Task: estimate the the Bethe-Salpeter equation for an X-ray absorption spectrum (on r²SCAN's bands) result for SrCuSF [P4/nmm].
Answer: S K-edge XANES first-peak cross section (BSE) 0.20 Mb